| Formula | Symmetry | Functional | Remark | Result |
|---|---|---|---|---|
| Se4 Ta1 Te2 Ti2 | P3m1 | rev-vdW-DF2 | - | cell volume V (Z = 1) 217.4 Å³ |
| V3Mn4Co | P4/mmm | r²SCAN | - | cell volume V 101.8 Å³; number of formula units Z 1 |
| cubic barium titanate | - | PET-OMat-S (machine-learned potential) | - | cell volume V 65.62 Å³; number of formula units Z 1; volume per atom 13.12 Å³ |
| C3 N1 Ta6 | R3 | PET-MAD-S 1.6 (machine-learned potential) | - | cell volume V (hexagonal axes, Z = 3) 380.7 Å³ |
| Fe1 Hf3 | Cmcm | MS0 | - | cell volume V (16 atoms) 298.1 Å³; volume per atom 18.63 Å³ |
| CaCl2 | P42/mnm | MACE-MPA-0 (machine-learned potential) | - | cell volume V (6 atoms) 175.5 Å³ |
| Fe6 Ga1 Ge1 | Fm-3m | GGA-PBEsol | - | cell volume V (32 atoms) 376.1 Å³; volume per atom 11.75 Å³ |
| Co1 Pt1 Si2 Sr2 | P-4m2 | MS-PBEl | - | cell volume V 145.0 Å³; number of atoms in the cell 6 |
| Al1 B1 Mn1 O4 | Pnma | r²SCAN+U | - | cell volume V 260.4 Å³; number of formula units Z 4 |
| Al2 Bi1 Ga3 N6 | P3m1 | PET-MAD-S 1.6 (machine-learned potential) | - | cell volume V (Z = 1) 147.6 Å³; volume per atom 12.30 Å³ |
| S1 Te2 Th1 | Cmcm | r²SCAN+rVV10 | - | cell volume V 447.4 Å³; number of atoms in the cell 16; volume per atom 27.96 Å³ |
| InBP2 | P3m1 | PET-OMat-S (machine-learned potential) | - | cell volume V 144.9 Å³; number of formula units Z 2 |
| Al4 As2 In1 P3 | R3m | PET-OMat-S (machine-learned potential) | - | cell volume V (hexagonal axes) 688.8 Å³; number of formula units Z 3 |
| Pt2B | P4/mmm | MS-B86bl | - | cell volume V 38.27 Å³; number of atoms in the cell 3 |
| Ca1 Cu1 Ni4 | P-6m2 | GGA-PBEsol | - | cell volume V (6 atoms) 80.04 Å³ |
| Cu1 In4 Pd1 Sc2 | Amm2 | r²SCAN | - | cell volume V (16 atoms) 321.4 Å³ |
| In4 N1 P2 Sb1 | P3m1 | mBEEF | - | cell volume V (8 atoms) 201.1 Å³ |
| ordered ZnGeAs0.5P1.5 | C2 | r²SCAN | - | cell volume V 328.2 Å³; number of atoms in the cell 16; volume per atom 20.51 Å³ |
| Ba1 Ca1 Fe1 N2 | C2/m | r²SCAN | - | cell volume V (Z = 4) 393.4 Å³ |
| strontium hexaboride | Pm-3m | PET-OMat-S (machine-learned potential) | - | cell volume V 73.83 Å³; number of formula units Z 1 |
| Ag1 Na1 O4 W1 | P21 | r²SCAN | - | cell volume V (Z = 2) 213.8 Å³ |
| strontium titanate | R3m | rigid-ion Morse (force field) | doubtful | cell volume V (hexagonal axes) 181.1 Å³; number of formula units Z 3 |
| N1 Nb2 S2 | P-3m1 | optB86b-vdW | - | cell volume V 79.60 Å³; number of formula units Z 1 |
| Li4 S4 Ti1 | P42/nmc | r²SCAN+rVV10 | - | cell volume V (Z = 2) 355.9 Å³ |